NbPtCu4 [F-43m, cubic] / PBEsol+DMFT / γ 10.332 mJ/(mol K²)
TiAuIn2 [P4/mmm, tetragonal] / PBEsol+DMFT / γ 6.396 mJ/(mol K²)
Hf2NbC2N [Imm2, orthorhombic] / PBEsol+DMFT / γ 4.302 mJ/(mol K²)
face-centered cubic rhodium metal (Rh), -1% biaxial strain in the (110) plane / PBEsol+DMFT / γ 3.599 mJ/(mol K²); vs experiment: unstrained Rh (fcc, Fm-3m): Sommerfeld coefficient = 4.7 mJ/(mol K²)